DFT results

| compound | space group | method | S_vib(50 K) [J/(mol K)] | S_vib(100 K) [J/(mol K)] | S_vib(200 K) [J/(mol K)] | S_vib(298 K) [J/(mol K)] | S_vib(600 K) [J/(mol K)] | S_vib(1000 K) [J/(mol K)] |
|---|---|---|---|---|---|---|---|---|
| B2Co3Dy | P6/mmm | r²SCAN | 7.2 | 32.4 | 86.4 | 130.8 | 223.8 | 297.6 |
| Mg2O8Pt3 | C2/m | r²SCAN | 13 | 48 | 133 | 214 | 403 | 560 |
| Ca3HfZr2N6 | C2/m | r²SCAN | 10 | 47 | 143 | 229 | 413 | 559 |
| Ag2O12SrV4 | P4/nbm | r²SCAN | 49 | 142 | 312 | 443 | 722 | 950 |
| Ca2MoF8 | C2/m | r2SCAN+U | 16 | 62 | 164 | 249 | 422 | 559 |
| W2Co21B6 | Fm-3m | r²SCAN | 26 | 142 | 418 | 641 | 1099 | 1456 |
| P2S6SbTl | P21 | r2SCAN+rVV10 | 56 | 129 | 242 | 324 | 485 | 609 |
| InSbTe3 | R3m | r2SCAN+rVV10 | 49.5 | 112.5 | 192.0 | 240.0 | 326.5 | 390.0 |